At the r2SCAN+U level, PdF2-type NiF2 [Pa-3] shows a Bader volume averaged over Ni sites of 8.8 Å³ and a Bader volume averaged over F sites of 10.8 Å³.
At the r2SCAN meta-GGA level, Y2Co3NiP4 [P-4m2] shows a modulus of elasticity in shear of 89.9 GPa, an elastic modulus (E) of 228 GPa, a Poisson ratio of 0.27, a ρ of 6.44 g cm⁻³, a modulus of hydrostatic compression of 162 GPa and a Ranganathan–Ostoja-Starzewski anisotropy index of 0.13.
According to HSE06 hybrid DFT, Cu$_{2}$Ti$_{4}$SbP$_{5}$ [No. 42] has a theoretical electronic band gap of 0.00 eV.
At the r2SCAN+rVV10 with HSE06 band edges level, interstitial O in In2MoO4(TeO3)2 [P21/c] shows an ε(2+/0) − E$_{v}$ of 1.26 eV, an E$_{c}$ − ε(2+/0) of 2.66 eV, an ε(0/2-) − E$_{v}$ of 2.17 eV and an E$_{c}$ − ε(0/2-) of 1.74 eV.
At the r2SCAN+rVV10 level, YInSeS [No. 187] shows an average self-force constant of Y of 129 N/m, an average self-force constant of In of 19 N/m, an average self-force constant of Se of 85 N/m and an average self-force constant of S of 81 N/m.
According to PBEsol+DMFT, Fe$_{2}$SbO [No. 141] (in the unit cell of Fe$_{2}$BiO) has a largest screened d-shell local moment in the paramagnetic phase of 2.436 Bohr magnetons and a largest equal-time local magnetic moment of any d shell of 2.722 Bohr magnetons.
At the r2SCAN meta-GGA level, Pd12Sn3Sb [P4/mmm] shows a modulus of elasticity in shear of 59.7 GPa, an elastic modulus (E) of 160 GPa, a Poisson ratio of 0.34, a ρ of 11.3 g cm⁻³, a modulus of hydrostatic compression of 166 GPa and a Ranganathan–Ostoja-Starzewski anisotropy index of 0.16.
According to r2SCAN meta-GGA, Bi$_{2}$Au$_{5}$F$_{21}$ [No. 2] has a hole effective mass at 4° from the a* axis of 11 m_e and a m$_{h}$ at 2° to [001] of 24 m_e.
At the PET-MAD-S 1.6 (machine-learned potential) level, Zr$_{2}$AgAuZn$_{2}$ [No. 187] (at a pressure of 2.5 GPa) shows a lowest Γ-point phonon frequency excluding acoustic modes (imaginary reported as negative) of 75.40 1/cm.
According to r2SCAN meta-GGA, Y$_{3}$Co$_{4}$B$_{4}$C$_{3}$ [No. 139] has a total magnetic moment per atom of 0.00 μB per atom.
According to r2SCAN+rVV10, BaGaAlS$_{4}$ (310) [No. 125] has a surface energy σ of 0.53 J/m2.
At the r2SCAN meta-GGA level, Ca2ScSbO6 [P21/c] shows a theoretical electronic band gap of 4.60 eV.
According to GGA-PBEsol, RbKS [No. 216] has an ε(0) of 6.3.
At the PBE0 level, a vacancy of Hf next to interstitial Li in monoclinic HfO2 [P21/c] (remark: the host may rearrange around v_Hf–Li_i(+1); the host may rearrange around v_Hf(0)) shows an association energy ((V$_\text{Hf}$–Li$_\text{i}$)$^{•}$ formed from V$_\text{Hf}^{×}$ + Li$_\text{i}^{•}$, energy cost of separating the pair) of 2.09 eV.
At the r2SCAN meta-GGA level, RuS$_{2}$ [No. 58] (temperature: 600 K) shows a κ$_{ph}$ ∥ a of 14 W m-1 K-1, a lattice thermal conductivity κ$_{l}$ in the b direction of 15 W m-1 K-1 and a lattice thermal conductivity along the c axis of 20 W m-1 K-1.
According to r2SCAN+rVV10, Rb$_{8}$As$_{2}$Se [No. 71] has a Se 4p PDOS per atom integrated over occupied states of 5.4 and a barycentre of the filled part of the Se 4p band referenced to the valence band edge E$_{v}$ of -2.15 eV.